{"compound": "clinopyroxene CrNaGe2O6", "method": "r2SCAN+U", "300 K effective density of valence-band states NV [per cm³]": 3.3e+20, "E(VB) − E(VB−1) in the spin channel of the valence-band maximum [eV]": 0.02, "energy distance to the opposite-spin VBM [eV]": 0.94}
{"compound": "InVF6", "space_group": "Fm-3m", "method": "r2SCAN+U", "300 K effective density of valence-band states NV [per cm³]": 9.3e+20, "E(VB) − E(VB−1) in the spin channel of the valence-band maximum [eV]": 0.00}